Simulation summary

r²SCAN with spin-orbit coupling predicts that Rb2LaSbSe4 [Cm] has a VBM spin splitting (r2SCAN) of 15 meV, a r2SCAN spin splitting at the conduction band minimum of 6 meV, a CBM Rashba splitting parameter calculated with r²SCAN of 0.33 eV Å, a proportion of conduction band edge spin polarization along one axis, r2SCAN meta-GGA of 53 % and an overall single-axis fraction of the CBM spin texture (r2SCAN) of 53 %.
r²SCAN with spin-orbit coupling gives hexagonal MoSeS [P$\bar{6}$m2] a VBM spin splitting (r2SCAN) of 0.000 meV, an α$_{R}$ (VBM, r2SCAN) of 0.00 eV Å, a r2SCAN spin splitting at the conduction band minimum of 2 meV and a valley splitting energy at the top of the valence band with the r2SCAN meta-GGA of 0.000 meV.
r²SCAN with spin-orbit coupling gives CsBiTa2O7 [Pmc21] a VBM spin splitting (r2SCAN) of 19 meV, a r2SCAN spin splitting at the conduction band minimum of 9 meV, a CBM Rashba splitting parameter calculated with r²SCAN of 0.25 eV Å, a proportion of conduction band edge spin polarization along one axis, r2SCAN meta-GGA of 100 % and an overall single-axis fraction of the CBM spin texture (r2SCAN) of 100 %.
r²SCAN with spin-orbit coupling gives monoclinic LaCuTeSe [P2$_{1}$/m] a VBM spin splitting (r2SCAN) of 0.000 meV, an α$_{R}$ (VBM, r2SCAN) of 0.00 eV Å, a r2SCAN spin splitting at the conduction band minimum of 0.000 meV, a CBM Rashba splitting parameter calculated with r²SCAN of 0.00 eV Å and a valley splitting energy at the top of the valence band with the r2SCAN meta-GGA of 0.000 meV.
r²SCAN with spin-orbit coupling predicts that BiTaO4 [C2/c] has a VBM spin splitting (r2SCAN) of 0.000 meV, an α$_{R}$ (VBM, r2SCAN) of 0.00 eV Å, a r2SCAN spin splitting at the conduction band minimum of 0.000 meV, a CBM Rashba splitting parameter calculated with r²SCAN of 0.00 eV Å and a valley splitting energy at the top of the valence band with the r2SCAN meta-GGA of 0.000 meV.
r²SCAN with spin-orbit coupling gives tetragonal HgTh$_{2}$N$_{2}$Se$_{2}$ [P4$_{2}$/nmc] a VBM spin splitting (r2SCAN) of 0.000 meV, an α$_{R}$ (VBM, r2SCAN) of 0.00 eV Å, a r2SCAN spin splitting at the conduction band minimum of 0.000 meV, a CBM Rashba splitting parameter calculated with r²SCAN of 0.00 eV Å and a valley splitting energy at the top of the valence band with the r2SCAN meta-GGA of 0.000 meV.
r²SCAN with spin-orbit coupling gives tetragonal Ba$_{2}$TeCl$_{3}$ [I4/mmm] a VBM spin splitting (r2SCAN) of 0.000 meV, an α$_{R}$ (VBM, r2SCAN) of 0.00 eV Å, a r2SCAN spin splitting at the conduction band minimum of 0.000 meV, a CBM Rashba splitting parameter calculated with r²SCAN of 0.00 eV Å and a valley splitting energy at the top of the valence band with the r2SCAN meta-GGA of 0.000 meV.
r²SCAN with spin-orbit coupling predicts that triclinic K$_{3}$RhH$_{4}$F$_{10}$ [P$\bar{1}$] has a VBM spin splitting (r2SCAN) of 0.000 meV, an α$_{R}$ (VBM, r2SCAN) of 0.00 eV Å, a r2SCAN spin splitting at the conduction band minimum of 0.000 meV, a CBM Rashba splitting parameter calculated with r²SCAN of 0.00 eV Å and a valley splitting energy at the top of the valence band with the r2SCAN meta-GGA of 0.000 meV.